{"compound": "monoclinic Cd3ZnMg2Se4Te2", "space_group": "Cm", "method": "DFT-LDA", "unit cell volume [Å³]": 657.1, "number of formula units Z": 2}
{"compound": "monoclinic Ni2Pt3PdFe3", "space_group": "Cm", "method": "r2SCAN meta-GGA", "cell volume [Å³]": 240.3, "number of atoms in the cell": 18, "volume per atom [Å³]": 13.35}
{"compound": "SnGe2STe2", "space_group": "P-3m1", "method": "PET-OMat-S (machine-learned potential)", "unit cell volume [Å³]": 158.1, "number of formula units Z": 1, "volume per atom [Å³]": 26.36}
{"compound": "CsTi6Ge2Si4Te6", "space_group": "Fmmm", "method": "r2SCAN meta-GGA", "unit cell volume [Å³]": 1970, "number of atoms in the cell": 76}